Calculations on CaLaRh5As2 (P4/mmm) with r²SCAN yield a plasma frequency of 3.80 eV, an rms Fermi velocity ⟨v_F²⟩^(1/2) of 4.79 ×10⁵ m/s, an electrical resistivity times electron MFP of 18.5 ×10⁻¹⁶ Ω m², a lowest free-carrier plasma energy of 3.47 eV, a largest principal plasma frequency of 3.96 eV and a best-axis ρλ of 16.6 ×10⁻¹⁶ Ω m².

With r²SCAN, we obtain for Sc₂MgBi (P4/mmm) a Sc spin moment magnitude (with SOC) of 0.46 Bohr magnetons.

With r2SCAN + spin-orbit coupling, we obtain for Ca3Fe4Ge4 (I-43m) an orbital moment of Fe for a-axis magnetisation of 0.057 Bohr magnetons.

With r²SCAN, we obtain for DyPtSb (F-43m) an electron Fröhlich coupling constant of 0.026, a binding energy of the electron polaron of 0.45 meV, an electron polaron mass of 0.051 m0, a valence-band Fröhlich constant of 0.057, an Eb (hole polaron) of 0.98 meV and a hole-polaron mass m_pol of 0.24 m0.